First-principles data

DFT (LDA) predicts that Fe7Co (R-3m) has a magnetic moment of 17.76 μB per formula unit.